RPBE predicts that tetragonal Al2 As1 Bi1(110) surface (space group I-42d) (remark: on (110), C next to Bi, O to Al) has a dissociative adsorption barrier of gas-phase CO2 (RPBE) of 0.872 eV, a transition-state energy ETS for dissociative adsorption of CO2 with the RPBE functional of 0.87 eV and a RPBE dissociative adsorption energy of CO2 (adjacent fragments) of 0.53 eV.
RPBE predicts that orthorhombic As1 Ge1 Se1(010) surface (space group P2221) (remark: on (010), C next to Se, O to Ge) has a dissociative adsorption barrier of gas-phase CO2 (RPBE) of 2.926 eV, a RPBE dissociative adsorption energy of CO2 (adjacent fragments) of 1.13 eV and a transition-state energy ETS for dissociative adsorption of CO2 with the RPBE functional of 2.89 eV.